* orthorhombic CaGeSi (space group Imma, No. 74): SG4 unit cell volume 230.9 Å³, number of formula units Z 4
* orthorhombic TaV (space group Cmmm, No. 65): PBEsol unit cell volume 61.92 Å³, number of formula units Z 2
* zinc-blende CdS (space group F-43m): PBE unit cell volume 205.6 Å³, number of formula units Z 4
* SrFeRhGe2 (space group I-4m2): r2SCAN unit cell volume (10 atoms) 188.2 Å³
* rhombohedral Tl2O (space group R-3m, No. 166): revPBE (remark: it relaxed far from the starting structure) unit cell volume (hexagonal axes, Z = 6) 694.6 Å³, volume per atom 38.59 Å³
* trigonal InAg2ScO4 (space group P-3m1, No. 164): r2SCAN unit cell volume 114.1 Å³, number of formula units Z 1
* trigonal Hf2InN3 (space group P-3m1, No. 164): r2SCAN unit cell volume 84.72 Å³, number of atoms in the cell 6
* tetragonal TaHf2Ba3KO10 (space group P4/mmm, No. 123): r2SCAN unit cell volume 513.7 Å³, number of formula units Z 2
* cubic HfRbCsF6 (space group F-43m, No. 216): r2SCAN unit cell volume (36 atoms) 738.7 Å³, volume per atom 20.52 Å³
* rhombohedral CuGePS (space group R3m, No. 160): r2SCAN+SOC unit cell volume (hexagonal axes) 224.5 Å³, number of atoms in the cell 12
* monoclinic RbSbS2 (space group C2/c, No. 15): r2SCAN+rVV10 unit cell volume 505.6 Å³, number of formula units Z 4
* monoclinic SnHfS2Se2 (space group C2/m, No. 12): LDA unit cell volume (12 atoms) 275.6 Å³, volume per atom 22.97 Å³